compound & symmetry & theory & net magnetic moment μ [Bohr magnetons per atom] \\
\hline
TiP & P-6m2 & DFT-LDA & 0.25 \\
Li3CeBr6 & C2 & r2SCAN+U & 0.10 \\